First-principles data

Ba$_{4}$Ag$_{2}$O$_{7}$ (#14), temperature: 600, carriers: holes, doping: 19
functional: r2SCAN+U
ratio of the best axis's peak power factor with holes at 600 K by AMSET to the worst axis's at that doping: 5.0
peak figure of merit with holes at 600 K for an assumed lattice: 0.13
holes' deformation potential: 0.8 eV
electronic permittivity, as AMSET was given it: 6.2
static permittivity, as AMSET was given it: 16.6